DFT results

CdBa2Te3 in Pnma, No. 62 by r²SCAN+rVV10, quasi-harmonic to first order, at constant pressure, with the electrons' part, if any → heat capacity at constant pressure at 300 K (r2SCAN) 150.6 J/(mol K)
Zn7Ag2 in Cmcm, No. 63 by DFT (r2SCAN) → energy above the hull (EAH) 0.0 meV atom⁻¹, cohesive energy of the solid 1.82 eV/atom, density of states at the Fermi level 0.19 per eV per atom, bare Sommerfeld coefficient 3.96 mJ/(mol K²), ρ 8.45 g/cm³
Hg3Ni2Zr in P6/mmm, No. 191 by PBEsol+DMFT → Sommerfeld constant 11.922 mJ/(mol K²)
Ti3Si in P42/n by DFT (r2SCAN) → lattice vibrational entropy at 50 K 4.4 J/(mol K), lattice vibrational entropy at 100 K 23.6 J/(mol K), lattice vibrational entropy at 200 K 67.2 J/(mol K), lattice vibrational entropy at 298 K 100.8 J/(mol K), lattice vibrational entropy at 600 K 166.0 J/(mol K), lattice vibrational entropy at 1000 K 216.0 J/(mol K)
B4As3P in P-43m, No. 215 by DFT (r2SCAN) → mean coefficient of linear thermal expansion at T = 300 K 3.782 ppm/K, overall Grueneisen parameter (T = 300 K) 0.818, constant-pressure heat capacity (Cp) at 300 K 131.68 J/(mol K), 298.15 K entropy 110.56 J/(mol K)
silicon boron oxynitride glass (Si0.67B0.33O1.38N0.303) by r²SCAN+rVV10 (remark: a learned potential made the glass) → vibrational entropy at 300 K 1.54 k_B per atom, phonon zero-point energy 114 meV atom⁻¹
Ga2TiMg in P4/mmm, No. 123, under uniaxial strain of -0.8% in the [001] direction by PBEsol+DMFT → Sommerfeld constant 4.236 mJ/(mol K²)
TiCr2AlC2 in P63/mmc, +3.38% shear strain between [11-20] and [0001] by PBEsol+DMFT → Sommerfeld constant 18.246 mJ/(mol K²)
ordered Mg1.5Zn0.5Pd3 in P2_1/m, No. 11 by DFT (r2SCAN) → energy above the hull (EAH) 27 meV atom⁻¹, cohesive energy of the solid 3.73 eV/atom, density of states at the Fermi level 0.30 per eV per atom, bare Sommerfeld coefficient 3.55 mJ/(mol K²), ρ 8.52 g/cm³
Cu3O4 in Ibam, No. 72 by DFT (r2SCAN) → energy above the hull (EAH) 79 meV atom⁻¹, cohesive energy of the solid 3.88 eV/atom, density of states at the Fermi level 0.32 per eV per atom, bare Sommerfeld coefficient 5.32 mJ/(mol K²), ρ 5.65 g/cm³
Mg2Ge3O8 in C2/m by r²SCAN, harmonic, at constant volume → constant-volume heat capacity at 298 K (r2SCAN, harmonic approximation) 228 J/(mol K)
La2Mo2Si2C in C2/m by DFT (r2SCAN) → energy above the hull (EAH) 0.0 meV atom⁻¹, cohesive energy of the solid 5.71 eV/atom, density of states at the Fermi level 0.22 per eV per atom, bare Sommerfeld coefficient 3.57 mJ/(mol K²), ρ 6.53 g/cm³
Au2Gd5Te in I4/mcm, No. 140 by r²SCAN, harmonic → edge wavenumber ratio ν_high/ν_low for the first gap in the r2SCAN lattice vibration spectrum (1 in the absence of a gap) 1, r2SCAN-calculated energy of zero-point motion 14.7 meV atom⁻¹, vibrational entropy S_vib at 298 K (r2SCAN) 406.4 J/(mol K)
TiCrMnC in P4/nmm, double counting: fixed, bands: r2scan, kelvin: 600 by r²SCAN+DMFT at 600 K with a fixed double counting → spectral weight on magnetic ions normalised to the total at the poorer edge of the DMFT energy gap, assigned 0 if there is no gap or a broad band sets it 0.00 %, electronic heat capacity coefficient by DMFT 8.8 mJ/(mol K²)
gallium orthotantalate (GaTaO4) in Pnc2, No. 30 by DFT (r2SCAN) → lattice vibrational entropy at 50 K 6.0 J/(mol K), lattice vibrational entropy at 100 K 24.0 J/(mol K), lattice vibrational entropy at 200 K 67.8 J/(mol K), lattice vibrational entropy at 298 K 106.8 J/(mol K), lattice vibrational entropy at 600 K 195.0 J/(mol K), lattice vibrational entropy at 1000 K 267.6 J/(mol K)
Sn6Au3Pt in P2_1/c, No. 14 by DFT (r2SCAN) → energy above the hull (EAH) 54 meV atom⁻¹, cohesive energy of the solid 3.71 eV/atom, density of states at the Fermi level 0.34 per eV per atom, bare Sommerfeld coefficient 7.9 mJ/(mol K²), ρ 10.46 g/cm³, DFT+SOC formation energy -0.163 eV/atom